Computed values

Formula  Space group  Case  Theory  Remark  Result
CoIr3Ga4  I4/mmm, no. 139  -  r2SCAN  metallic, and in good metals electrons carry most of the heat  bulk over shear modulus 3.24; longitudinal sound speed 4.71 km/s; transverse sound speed 2.21 km/s; mean sound speed 2.48 km/s; Debye temperature 311 K; minimum lattice thermal conductivity 0.90 W/(m K)
TaMn2Ga  P4/mmm, no. 123  +3.6% biaxial strain in the (001) plane  PBEsol  -  lattice constant a 4.217 Å; lattice constant c 3.027 Å; density 11.12 g/cm³; mean distance to the nearest neighbour 2.595 Å; shortest distance from Ta to its first shell of neighbours 2.595 Å; longest distance from Ta to its first shell of neighbours 3.027 Å
FePdCl5  C2/c, no. 15  -  HSE06  -  computed band gap 2.10 eV
InAl2BP4  R3m, no. 160  at 16 GPa  r2SCAN  -  volume 17.0 Å³/atom
ordered In0.5Ga0.5BAs2  Amm2, no. 38  on the lattice of InGaB2P4  PBEsol  without LO-TO splitting  top optical phonon 660 cm-1
chalcopyrite AgInSe2  I-42d, no. 122  F_Se, in the growth that favours it most  r2SCAN+rVV10 with HSE06 band edges  further charges may be stable  formation energy with Fermi level in mid gap 1.07 eV
ZnO  -  F_O–Ga_Zn complex  PBE0  -  binding energy (positive if they attract) (F_O(+1) + Ga_Zn(+1) → F_O–Ga_Zn(+2)) -0.90 eV
Bi2O2Se  I4/mmm, no. 139  -  r2SCAN  -  vibrational free energy (50 K) 36 meV/atom; vibrational free energy (100 K) 30 meV/atom; vibrational free energy (200 K) 8 meV/atom; vibrational free energy (298 K) -24 meV/atom; vibrational free energy (600 K) -163 meV/atom; vibrational free energy (1000 K) -407 meV/atom